[r2SCAN] Pd4PtSb2 [P4/mmm]: Sb 5p orbital occupancy per atom = 3.2, normalized first moment of the occupied Sb 5p projected density of states about EF = -4.66 eV
[r2SCAN] SnPdMg [F4̄3m, cubic]: Pd 4d orbital occupancy per atom = 9.5, normalized first moment of the occupied Pd 4d projected density of states about EF = -3.45 eV, Sn 5s orbital occupancy per atom = 1.6, normalized first moment of the occupied Sn 5s projected density of states about EF = -7.38 eV, Sn 5p orbital occupancy per atom = 3.2, normalized first moment of the occupied Sn 5p projected density of states about EF = -2.66 eV
[r2SCAN] Sn₄IrLi [I4/mcm, tetragonal]: Ir 5d orbital occupancy per atom = 8.2, normalized first moment of the occupied Ir 5d projected density of states about EF = -3.37 eV, Sn 5s orbital occupancy per atom = 1.5, normalized first moment of the occupied Sn 5s projected density of states about EF = -7.54 eV, Sn 5p orbital occupancy per atom = 2.6, normalized first moment of the occupied Sn 5p projected density of states about EF = -3.77 eV
[r2SCAN] RhNb₈Ta₂ [C2/m, monoclinic]: Ta 5d orbital occupancy per atom = 4.0, normalized first moment of the occupied Ta 5d projected density of states about EF = -1.71 eV, Nb 4d orbital occupancy per atom = 4.2, normalized first moment of the occupied Nb 4d projected density of states about EF = -1.83 eV, Rh 4d orbital occupancy per atom = 8.1, normalized first moment of the occupied Rh 4d projected density of states about EF = -3.20 eV
[r2SCAN] ReK₃H₈ [I4̄2m, tetragonal]: K 3p orbital occupancy per atom = 6.0, centroid of the occupied K 3p PDOS (E_VBM = 0) = -14.58 eV, Re 5d orbital occupancy per atom = 6.3, centroid of the occupied Re 5d PDOS (E_VBM = 0) = -2.73 eV, H 1s orbital occupancy per atom = 1.2, centroid of the occupied H 1s PDOS (E_VBM = 0) = -3.66 eV
[r2SCAN] AlY₂Si₂ [P4/mbm, tetragonal]: Y 4d orbital occupancy per atom = 2.3, normalized first moment of the occupied Y 4d projected density of states about EF = -2.69 eV, Al 3p orbital occupancy per atom = 2.1, normalized first moment of the occupied Al 3p projected density of states about EF = -3.61 eV, Si 3p orbital occupancy per atom = 3.0, normalized first moment of the occupied Si 3p projected density of states about EF = -3.40 eV
[r2SCAN+rVV10] AgTl₂CsTe₂ [Pmc2₁, orthorhombic]: Cs 5p orbital occupancy per atom = 6.0, centroid of the occupied Cs 5p PDOS (E_VBM = 0) = -8.59 eV, Tl 6s orbital occupancy per atom = 1.8, centroid of the occupied Tl 6s PDOS (E_VBM = 0) = -4.86 eV, Tl 6p orbital occupancy per atom = 1.3, Ag 4d orbital occupancy per atom = 9.9
[r2SCAN+rVV10] C13H17ClN2O [P-1]: C 2p orbital occupancy per atom = 2.8, centroid of the occupied C 2p PDOS (E_VBM = 0) = -5.16 eV, H 1s orbital occupancy per atom = 0.7, centroid of the occupied H 1s PDOS (E_VBM = 0) = -5.79 eV, O 2p orbital occupancy per atom = 4.4, centroid of the occupied O 2p PDOS (E_VBM = 0) = -4.94 eV